DFT results

* AgScO2 (No. 194): r²SCAN energy of formation -2.50 eV/atom
* Na6Mo10O33 (P-1): r²SCAN density 4.00 g/cm³, energy above competing phases 17 meV/atom, cohesive energy 5.34 eV/atom
* α-HoSF, temperature: 600 K: r²SCAN median free path (heat carriers) 9.6 nm, median speed (heat carriers) 2.7 km/s, median lifetime (heat carriers) 3.2 ps
* Ho2InGe2 (No. 127): r²SCAN shear modulus 33.6 GPa, Young's modulus 87.8 GPa, Poisson ratio 0.31, density 8.79 g/cm³, hydrostatic bulk modulus 74.3 GPa, universal anisotropy index 1.1
* Ag2ZnGeTe4 (Pc): HSE06 calculated least direct gap 1.03 eV
* Fm-3m terbium monotelluride (100)/F-43m indium arsenide (100) stack: r²SCAN+rVV10 shortest distance across 3.04 Å, interface dipole -0.370 eV
* Pt3Cu4Zn (No. 71): r²SCAN net moment 0.00 μB/atom
* Sr2ScPd3As4 (P-4m2): r²SCAN mean Bader basin volume (Sr) 18.8 Å³, mean Bader basin volume (Sc) 12.0 Å³, mean Bader basin volume (Pd) 21.3 Å³, mean Bader basin volume (As) 23.9 Å³
* P4mm BaTiO3(100) on P-3m1 SrMg2Bi2(0001): r²SCAN+rVV10 work of separation 1.34 J/m², shortest distance across 2.03 Å
* CeSe2I2 (No. 12): HSE06 calculated least direct gap 1.55 eV, calculated band gap with spin-orbit coupling 1.39 eV, calculated least direct gap with spin-orbit coupling 1.42 eV
* AgAu2 (No. 71): r²SCAN states at Fermi level with spin-orbit coupling 0.26 per eV per atom
* La3TiAs5 (No. 193), electrons as charge carriers: r²SCAN+SOC (remark: The undoped crystal's own electrons and holes change the coefficient by 10 μV/K or more up to 10²¹ per cm³ at 300 K, up to 10²¹ at 600 K and up to 10²¹ at 900 K, and the second set's often at heavier doping and lower temperature too. Those values, of which some even have their sign reversed, hang on the overlap, and on giving electrons and holes the same relaxation time. r2SCAN can close a real gap. HSE06 gives these bands no gap) Seebeck coefficient at 300 K (doping 1e+18 per cm³) 14 μV/K, Seebeck coefficient at 300 K (doping 1e+19 per cm³) 14 μV/K, Seebeck coefficient at 300 K (doping 1e+20 per cm³) 14 μV/K, Seebeck coefficient at 300 K (doping 1e+21 per cm³) 14 μV/K
* SrCe2ZnN4 (No. 63): r²SCAN shifted to the HSE06 gap refractive index at 589 nm (along a) 3.11, refractive index at 589 nm (along b) 3.05, refractive index at 589 nm (along c) 3.04
* full-Heusler Pd2MnGe: r²SCAN net moment 1.08 μB/atom; vs experiment: saturation moment per atom 0.8 μB (L21, spontaneous magnetisation at 4.2 or 5 K)
* MnCu2Au2 (C2/m): r²SCAN mean Bader charge (Mn) 0.94 e, mean Bader charge (Cu) 0.14 e, mean Bader charge (Au) -0.61 e
* Ca2MgAl2Si3O12 (No. 1): r²SCAN shear modulus 82.3 GPa, Young's modulus 205 GPa, Poisson ratio 0.24, density 3.37 g/cm³, hydrostatic bulk modulus 131 GPa, universal anisotropy index 0.22
* ScYO3 (No. 11): HSE06 volume 14.2 Å³/atom
* La4Pd12Sn (No. 229): r²SCAN mean Bader charge (La) 1.58 e, mean Bader charge (Pd) -0.55 e, mean Bader charge (Sn) 0.29 e
* Ni2V3W(PO4)6 (No. 1): r²SCAN+U bulk modulus 146 GPa
* Sc2Nb4Sn3C3 (C2/c): r²SCAN states at the Fermi level 0.44 per eV per atom
* YAcGeO5 (No. 15): r²SCAN+SOC valence spin splitting 0.00 meV, valence spin splitting coefficient α 0.00 eV Å, conduction spin splitting 0.00 meV, conduction spin splitting coefficient α 0.00 eV Å
* C10H6Br6HgN2 (No. 12): r²SCAN+rVV10 calculated band gap 2.80 eV
* DyOsB2 (Pnma), 189Os Mössbauer spectrum: r²SCAN isomer shift against a source of ¹⁸⁹Ir (Os) -0.04 mm/s
* Cs2Na2PuS4 (No. 12): HSE06 calculated least direct gap 1.94 eV
* CaEuTe2 (No. 166): r²SCAN+rVV10 interband ε2 (3 eV) 3.9, interband ε2 (5 eV) 7.8
* C5H7Br2ClN2O (No. 14): r²SCAN+rVV10 nearest neighbours (H–Cl) 2.08 Å
* V6RhCu (No. 200): r²SCAN states at the Fermi level 0.87 per eV per atom
* La4NiBi2 (No. 139): r²SCAN+rVV10 nearest neighbours (La–Ni) 2.53 Å, nearest neighbours (La–Bi) 3.34 Å
* glassy Fe51Co17B32 (at.%): r²SCAN (remark: a learned potential made the glass) harmonic heat capacity (500 K) 0.548 J/(g K), harmonic heat capacity (600 K) 0.560 J/(g K)
* K2Na2P4O12·2H2O (No. 2): r²SCAN elastic constant (C11) 44.7 GPa, elastic constant (C12) 14.2 GPa, elastic constant (C13) 21.2 GPa, elastic constant (C22) 44.0 GPa, elastic constant (C23) 22.2 GPa, elastic constant (C33) 48.8 GPa
* Cu3VSe4 (P-43m), F on Se's site, in the growth that favours it most: r²SCAN with HSE06 band edges formation energy with Fermi level in mid gap 1.87 eV
* copper germanium selenide (No. 9), native Cu interstitial, growth conditions most conducive to defect formation: r²SCAN with HSE06 band edges formation energy with Fermi level in mid gap 1.04 eV